DFT results

r²SCAN gives orthorhombic Co2 N1 in Cmmm a density of 7.81 g/cm³. Experiment gives Co2 N1 (Pnnm) a density of 7.66 g/cm³ (X-ray density). r²SCAN predicts that trigonal C2 Cd1 Ti3 in P-3m1 has a density of 5.82 g/cm³, an energy above competing phases of -14 meV/atom, a cohesive energy of 5.85 eV/atom and a states at Fermi level of 0.35 per eV per atom. r2SCAN+rVV10 predicts that orthorhombic Mn1 Ru1 Sb2 in Pnnm has a density of 8.47 g/cm³, a cohesive energy of 4.14 eV/atom and a states at Fermi level of 0.424 per eV per atom. r2SCAN+rVV10 gives trigonal ordered HgSe0.5S0.5 in P3m1 a density of 7.79 g/cm³, an energy above competing phases of 43 meV/atom, a cohesive energy of 2.02 eV/atom and a states at Fermi level of 0.01 per eV per atom. r2SCAN+rVV10 predicts that monoclinic Cd1 I6 Sn2 in C2/m has a density of 5.25 g/cm³, an energy above competing phases of 7 meV/atom and a cohesive energy of 2.46 eV/atom. r2SCAN+rVV10 predicts that PbPdO2 in Imma has a density of 9.59 g/cm³, an energy above competing phases of -22 meV/atom, a cohesive energy of 4.25 eV/atom and a states at Fermi level of 0.02 per eV per atom. r2SCAN+rVV10 gives indium tin gallium oxide glass (In0.64Sn0.24Ga0.12O1.62) (remark: a learned potential made the glass) a density of 6.66 g/cm³. PBEsol gives monoclinic S2 Se1 Sn3 in C2/c a density of 5.631 g/cm³, a mean distance to the nearest neighbour of 2.867 Å, a lattice constant a of 7.104 Å, a lattice constant b of 12.36 Å, a lattice constant c of 7.121 Å and a β of the conventional cell of 109.6 °.